Computed values

With HSE06, we obtain for Ag4CaBr8 in R-3m a calculated E_gap of 0.00 eV.
With r2SCAN, we obtain for La3AsO3 in R-3 a bulk modulus divided by modulus of rigidity of 2.11, a vl of 4.85 km/s, a S-wave velocity VS of 2.61 km/s, an average elastic wave velocity vm of 2.92 km/s, a Debye temperature of 308 K and a minimum phonon thermal conductivity of 0.71 W/mK.
With HSE06, we obtain for AgK2Br4 in P4/mmm a calculated E_gap of 1.15 eV.
With r2SCAN, we obtain for V4SrCs2O12 in P4/mmm a n(Cs 5p) per atom summed over filled states of 6.0, an occupied Cs 5p band center relative to the valence band maximum of -6.02 eV, a n(V 3d) per atom summed over filled states of 3.0, an occupied V 3d band center relative to the valence band maximum of -3.12 eV, a n(O 2p) per atom summed over filled states of 4.8 and an occupied O 2p band center relative to the valence band maximum of -2.10 eV.
Calculations on ZrTe2S6 in C2/m with r2SCAN+rVV10 shifted to the HSE06 gap yield a refractive index at 589 nm for light polarized at 6° to a of 3.54, an index of refraction along b at a wavelength of 589 nm of 5.61 and a principal refractive index at 589 nm (axis nearly normal to the ab plane) of 5.90.
Calculations on Ca3PN in Pm-3m with HSE06 yield a calculated E_gap of 1.63 eV.
Calculations on In3Se2S2 in C2/m with r2SCAN+rVV10 yield an intraband plasma frequency of 2.35 eV, an RMS Fermi velocity of 5.85 ×10⁵ m/s, a figure of merit ρ0λ of 53.3 ×10⁻¹⁶ Ω m², a minimum plasma energy ħω_p of 1.04 eV, a largest principal plasma frequency of 3.36 eV and a figure of merit ρλ along the optimal transport axis of 25.8 ×10⁻¹⁶ Ω m².
Calculations on holes in Cd3O2S in Cc with HSE06 with spin–orbit coupling yield a S (900 K, doping 1e+18 cm⁻³) of 717 uV/K, a S (900 K, doping 1e+19 cm⁻³) of 554 uV/K, a S (900 K, doping 1e+20 cm⁻³) of 359 uV/K and a S (900 K, doping 1e+21 cm⁻³) of 183 uV/K.
With r2SCAN with spin–orbit coupling, we obtain for holes in WLa3N5 in I4/mcm (remark: The undoped crystal's own electrons and holes change the coefficient by 10 μV/K or more up to 10¹⁸ per cm³ at 900 K, and the second set's often at heavier doping and lower temperature too. Those values hang on the gap, and on giving electrons and holes the same relaxation time. r2SCAN usually makes a gap too narrow. HSE06 gives these bands a gap of 1.57 eV) a peak τ-scaled power factor σS²/τ at 300 K of 28 ×10¹⁰ W/(m K² s), a peak τ-scaled power factor σS²/τ at 600 K of 64 ×10¹⁰ W/(m K² s) and a peak τ-scaled power factor σS²/τ at 900 K of 89 ×10¹⁰ W/(m K² s).
With HISS, we obtain for Zr2N in R-3m a minimum optical phonon frequency ω_min at the Γ point (imaginary modes negative) of 166.9 1/cm.
Calculations on GaInMgS4 in I-4 with r2SCAN yield an electron effective mass in the ab plane of 0.29 m_e and a c-axis electron effective mass of 0.31 m_e.
Calculations on electrons in K4Be3O5 in C2/c with HSE06 with spin–orbit coupling yield a S (600 K, doping 1e+18 cm⁻³) of -495 uV/K, a S (600 K, doping 1e+19 cm⁻³) of -300 uV/K and a S (600 K, doping 1e+20 cm⁻³) of -125 uV/K.